Simulation summary

crystal; symmetry; theory; result
NbZr3N3; Cmcm, no. 63; r²SCAN; "main component V_zz of the EFG tensor at Nb -6.07 ×10²¹ V/m²; η of the EFG at Nb 0.34; absolute value of the nuclear quadrupole coupling constant of niobium 46.9 MHz; highest nuclear quadrupole resonance frequency of niobium 7.75 MHz"
Ag2Pd7La3; R-3m, no. 166; r²SCAN; "main component V_zz of the EFG tensor at Ag -12.0 ×10²¹ V/m²; η of the EFG at Ag 0.00"
In2Zr5Sc; Pbam, no. 55; r²SCAN; "main component V_zz of the EFG tensor at Sc -1.51 ×10²¹ V/m²; η of the EFG at Sc 0.31; absolute value of the nuclear quadrupole coupling constant of scandium 8.03 MHz; highest nuclear quadrupole resonance frequency of scandium 1.70 MHz; main component V_zz of the EFG tensor at In -0.55 ×10²¹ V/m²; η of the EFG at In 0.99"
SrMnIn4; Cmcm; r²SCAN; "main component V_zz of the EFG tensor at Sr 1.54 ×10²¹ V/m²; η of the EFG at Sr 0.58; absolute value of the nuclear quadrupole coupling constant of strontium 11.3 MHz; highest nuclear quadrupole resonance frequency of strontium 1.84 MHz; main component V_zz of the EFG tensor at Mn -1.40 ×10²¹ V/m²; η of the EFG at Mn 0.70"
CaLaPd2Zn2; P-3m1; r²SCAN; "main component V_zz of the EFG tensor at Ca -0.77 ×10²¹ V/m²; η of the EFG at Ca 0.00; absolute value of the nuclear quadrupole coupling constant of calcium 0.757 MHz; highest nuclear quadrupole resonance frequency of calcium 0.162 MHz; main component V_zz of the EFG tensor at La -4.34 ×10²¹ V/m²; η of the EFG at La 0.00"
CaCoPN; P4/nmm; r²SCAN; "main component V_zz of the EFG tensor at Ca 0.34 ×10²¹ V/m²; η of the EFG at Ca 0.00; absolute value of the nuclear quadrupole coupling constant of calcium 0.331 MHz; highest nuclear quadrupole resonance frequency of calcium 0.071 MHz; main component V_zz of the EFG tensor at Co -2.49 ×10²¹ V/m²; η of the EFG at Co 0.00"
C7H5NO5Pb; P2_1/c, no. 14; r²SCAN+rVV10; "main component V_zz of the EFG tensor at N -7.37 ×10²¹ V/m²; η of the EFG at N 0.20; absolute value of the nuclear quadrupole coupling constant of nitrogen 3.64 MHz; highest nuclear quadrupole resonance frequency of nitrogen 2.92 MHz; main component V_zz of the EFG tensor at Pb 17.4 ×10²¹ V/m²; η of the EFG at Pb 0.87"
BiAuAg; P4/nmm, no. 129; r²SCAN; "main component V_zz of the EFG tensor at Ag 0.10 ×10²¹ V/m²; η of the EFG at Ag 0.00; main component V_zz of the EFG tensor at Bi -4.35 ×10²¹ V/m²; η of the EFG at Bi 0.00; absolute value of the nuclear quadrupole coupling constant of bismuth 44.4 MHz; highest nuclear quadrupole resonance frequency of bismuth 7.39 MHz"
La2Fe2I; P63/mmc; r²SCAN+rVV10; "main component V_zz of the EFG tensor at La 2.62 ×10²¹ V/m²; η of the EFG at La 0.88; absolute value of the nuclear quadrupole coupling constant of lanthanum 13.1 MHz; highest nuclear quadrupole resonance frequency of lanthanum 2.57 MHz; main component V_zz of the EFG tensor at Fe -4.55 ×10²¹ V/m²; η of the EFG at Fe 0.49"
PaMnFeP2; I-4m2; r²SCAN; "main component V_zz of the EFG tensor at P 5.46 ×10²¹ V/m²; η of the EFG at P 0.25"
Bi2Mg; C2/m, no. 12; r²SCAN+rVV10; "main component V_zz of the EFG tensor at Mg -0.76 ×10²¹ V/m²; η of the EFG at Mg 0.25; absolute value of the nuclear quadrupole coupling constant of magnesium 3.64 MHz; highest nuclear quadrupole resonance frequency of magnesium 1.08 MHz"
MoSc; Imma, no. 74; r²SCAN; "main component V_zz of the EFG tensor at Sc -1.43 ×10²¹ V/m²; η of the EFG at Sc 1; absolute value of the nuclear quadrupole coupling constant of scandium 7.63 MHz; highest nuclear quadrupole resonance frequency of scandium 1.46 MHz; main component V_zz of the EFG tensor at Mo 1.71 ×10²¹ V/m²; η of the EFG at Mo 0.57"
AlW2B2; P4/mbm, no. 127; r²SCAN; "main component V_zz of the EFG tensor at B -0.58 ×10²¹ V/m²; η of the EFG at B 0.42; absolute value of the nuclear quadrupole coupling constant of boron 0.574 MHz; highest nuclear quadrupole resonance frequency of boron 0.295 MHz"
CoSn; Pnma; r²SCAN; "main component V_zz of the EFG tensor at Co 3.97 ×10²¹ V/m²; η of the EFG at Co 0.77; absolute value of the nuclear quadrupole coupling constant of cobalt 40.3 MHz; highest nuclear quadrupole resonance frequency of cobalt 8.10 MHz; main component V_zz of the EFG tensor at Sn -9.56 ×10²¹ V/m²; η of the EFG at Sn 0.51"
Zn2CuMgBa2; Ibam, no. 72; r²SCAN; "main component V_zz of the EFG tensor at Ba -4.32 ×10²¹ V/m²; η of the EFG at Ba 0.01; absolute value of the nuclear quadrupole coupling constant of barium 24.6 MHz; highest nuclear quadrupole resonance frequency of barium 12.3 MHz; main component V_zz of the EFG tensor at Mg 1.51 ×10²¹ V/m²; η of the EFG at Mg 0.32"
CoFe3V; P2_1/m, no. 11; r²SCAN; "main component V_zz of the EFG tensor at V -0.74 ×10²¹ V/m²; η of the EFG at V 0.81; absolute value of the nuclear quadrupole coupling constant of vanadium 0.931 MHz; highest nuclear quadrupole resonance frequency of vanadium 0.185 MHz; main component V_zz of the EFG tensor at Co 1.29 ×10²¹ V/m²; η of the EFG at Co 0.36"
PdRh3Sr2Sb4; P-4m2, no. 115; r²SCAN; "main component V_zz of the EFG tensor at Sr 0.85 ×10²¹ V/m²; η of the EFG at Sr 0.86; absolute value of the nuclear quadrupole coupling constant of strontium 6.24 MHz; highest nuclear quadrupole resonance frequency of strontium 0.974 MHz; main component V_zz of the EFG tensor at Pd 3.45 ×10²¹ V/m²; η of the EFG at Pd 0.00"
Ga2Au3Pd3; P-62m, no. 189; r²SCAN; "main component V_zz of the EFG tensor at Pd 7.85 ×10²¹ V/m²; absolute value of the nuclear quadrupole coupling constant of palladium 125 MHz; highest nuclear quadrupole resonance frequency of palladium 37.6 MHz; main component V_zz of the EFG tensor at Ga 4.46 ×10²¹ V/m²; η of the EFG at Ga 0.00"
In2NiCa2; C2/m, no. 12; r²SCAN; "main component V_zz of the EFG tensor at Ni 0.62 ×10²¹ V/m²; η of the EFG at Ni 0.55; absolute value of the nuclear quadrupole coupling constant of nickel 2.43 MHz; highest nuclear quadrupole resonance frequency of nickel 1.28 MHz"
AgC4N3; Ima2, no. 46; r²SCAN+rVV10; "main component V_zz of the EFG tensor at Ag 17.3 ×10²¹ V/m²; η of the EFG at Ag 0.62"
PbSc3C; Pm-3m, no. 221; r²SCAN; "main component V_zz of the EFG tensor at Sc -11.2 ×10²¹ V/m²; η of the EFG at Sc 0.00; absolute value of the nuclear quadrupole coupling constant of scandium 59.8 MHz; highest nuclear quadrupole resonance frequency of scandium 12.8 MHz; main component V_zz of the EFG tensor at Pb 0.00 ×10²¹ V/m²; main component V_zz of the EFG tensor at C 0.00 ×10²¹ V/m²"
SnCa2Na4As4; Cc, no. 9; r²SCAN+rVV10; "main component V_zz of the EFG tensor at Sn -4.10 ×10²¹ V/m²; η of the EFG at Sn 0.93"
GaRh6Mn; P4/mmm, no. 123; r²SCAN; "main component V_zz of the EFG tensor at Mn 0.12 ×10²¹ V/m²; η of the EFG at Mn 0.00; absolute value of the nuclear quadrupole coupling constant of manganese 0.972 MHz; highest nuclear quadrupole resonance frequency of manganese 0.292 MHz; main component V_zz of the EFG tensor at Ga 0.33 ×10²¹ V/m²; η of the EFG at Ga 0.00"
Sn4InAg3Ca2; P-4m2, no. 115; r²SCAN; "main component V_zz of the EFG tensor at Ca 1.13 ×10²¹ V/m²; η of the EFG at Ca 0.30; absolute value of the nuclear quadrupole coupling constant of calcium 1.12 MHz; highest nuclear quadrupole resonance frequency of calcium 0.237 MHz; main component V_zz of the EFG tensor at In -4.52 ×10²¹ V/m²; η of the EFG at In 0.00"